First-principles data

r2SCAN with HSE06 band edges run on Cu3PSe3S in Cm, Se_i, in the growth environment that most promotes this defect finished: ΔHf (EF = E_VBM + Eg/2) = 2.39 eV
r2SCAN with HSE06 band edges run on SrCu2O4 in I41/a, Cu vacancy, in equilibrium with the phases into which the crystal would decompose (remark: further charges may be stable) finished: ΔHf (EF = E_VBM + Eg/2) = 3.04 eV
r2SCAN with HSE06 band edges run on ZrO2 in P42/nmc, O vacancy, in the growth that favours it most (remark: further charges may be stable) finished: ΔHf (EF = E_VBM + Eg/2) = -2.44 eV
r2SCAN+rVV10 with HSE06 band edges run on C3H3InO6 in P63, H_i, equilibrated with the crystal's decomposition phases finished: ΔHf (EF = E_VBM + Eg/2) = 1.25 eV